First-principles data

| Compound | Space group | System | Functional | Remark | Result |
|---|---|---|---|---|---|
| β-Si3N4 | P63/m, #176 | point defect C_Si | hybrid DFT (HSE06) | - | metastable (0/−1) charge transition level above the VBM 4.32 eV; metastable (0/−1) charge transition level below the CBM 1.46 eV; metastable (−1/−2) charge transition level above the VBM 4.20 eV; metastable (−1/−2) charge transition level below the CBM 1.58 eV; metastable (−2/−3) charge transition level above the VBM 5.41 eV; metastable (−2/−3) charge transition level below the CBM 0.36 eV |
| GaN | - | Al_Ga–F_i complex | DFT (r2SCAN) | Al_Ga–F_i can rearrange into a lower defect | metastable (+1/0) charge transition level above the VBM 0.03 eV; metastable (0/−1) charge transition level above the VBM 0.14 eV |
| anatase TiO2 | I41/amd, #141 | F_O–N_O complex | DFT (r2SCAN) | - | metastable (+5/+4) charge transition level above the VBM 1.57 eV; metastable (+4/+3) charge transition level above the VBM 1.11 eV; metastable (+3/+2) charge transition level above the VBM 1.63 eV; metastable (+2/+1) charge transition level above the VBM 0.89 eV; metastable (+1/0) charge transition level above the VBM 1.00 eV |
| InGaZnO4 | P2/m, #10 | Mg_Zn–v_In complex, atomically ordered alloy | PBE0 | Mg_Zn–v_In(-2) can rearrange into a lower defect; Mg_Zn–v_In can rearrange into a lower defect | metastable (−1/−2) charge transition level above the VBM 1.63 eV |
| hexagonal La2O3 | P-3m1 | Si on La's site next to interstitial H | hybrid DFT (HSE06) | - | metastable (+2/+1) charge transition level above the VBM 4.62 eV; metastable (+2/+1) charge transition level below the CBM 0.68 eV; metastable (+1/0) charge transition level above the VBM 2.48 eV; metastable (+1/0) charge transition level below the CBM 2.83 eV; metastable (0/−1) charge transition level above the VBM 5.24 eV; metastable (0/−1) charge transition level below the CBM 0.07 eV |
| monoclinic HfO2 | P21/c, #14 | Ba_Hf–Ba_Hf complex | DFT (r2SCAN) | Ba_Hf–Ba_Hf(-2) has rearranged away from the named sites | metastable (−1/−2) charge transition level above the VBM 0.67 eV; metastable (−2/−3) charge transition level above the VBM 1.46 eV |
| α-SnO | - | v_O–v_O complex | DFT (r2SCAN) | - | metastable (+2/+1) charge transition level above the VBM 0.04 eV; metastable (+1/0) charge transition level above the VBM 0.04 eV |
| cubic Y2O3 | Ia-3 | F on O's site | DFT (r2SCAN) | - | metastable (+1/0) charge transition level above the VBM 4.30 eV; metastable (0/−1) charge transition level above the VBM 4.33 eV |